DFT results

Task: estimate the GGA-PBEsol result for Al5 Co2 Sc1 (space group I4/mmm, No. 139).
Answer: volume of the conventional unit cell (Z = 2) 228.1 Å³

Task: estimate the r²SCAN result for L12 LaPb3 (space group Pm-3m).
Answer: volume of the conventional unit cell 121.2 Å³, number of formula units Z 1 and volume per atom 30.29 Å³

Task: estimate the MACE-MPA-0 (machine-learned potential) result for Mg1 S4 Zn3 (space group Pm, No. 6).
Answer: volume of the conventional unit cell 167.8 Å³ and number of formula units Z 1

Q: What does GGA-PBEsol give for C3 Ge2 Pb1 Si4 (space group Cm, No. 8)?
A: The volume of the conventional unit cell is 303.1 Å³ and the number of atoms in the cell is 20.

Q: What does BEEF-vdW give for C2 Ta1 Zr1 (space group P4mm, No. 99)?
A: The volume of the conventional unit cell is 144.8 Å³, the number of formula units Z is 3 and the volume per atom is 12.06 Å³.

Q: What does r²SCAN+rVV10 give for C16H15ClN2O6 (space group P-1, No. 2)?
A: The volume of the conventional unit cell (80 atoms) is 760.0 Å³.

Task: estimate the rMS-RPBEl result for Ta2 V1 W1 (space group P4/mmm, No. 123).
Answer: volume of the conventional unit cell 64.78 Å³ and number of atoms in the cell 4

Task: estimate the r²SCAN+D3(BJ) result for δ-MoN (space group P63mc).
Answer: volume of the conventional unit cell (Z = 8) 159.7 Å³ and volume per atom 9.980 Å³

Task: estimate the r²SCAN result for H1 Na6 O6 P1 (space group P213, No. 198).
Answer: volume of the conventional unit cell (56 atoms) 781.2 Å³ and volume per atom 13.95 Å³

Q: What does BLYP give for Al1 Cd1 Ir1 Ti1 (space group F-43m, No. 216)?
A: The volume of the conventional unit cell (16 atoms) is 268.3 Å³ and the volume per atom is 16.77 Å³.

Task: estimate the r²SCAN+D3(BJ)-ATM result for O4 Si1 Sn1 (space group P-421m, No. 113).
Answer: volume of the conventional unit cell 117.2 Å³, number of atoms in the cell 12 and volume per atom 9.765 Å³

Task: estimate the r²SCAN+rVV10 result for Be8O2N3F3 (space group P-3m1).
Answer: volume of the conventional unit cell (Z = 1) 116.2 Å³ and volume per atom 7.260 Å³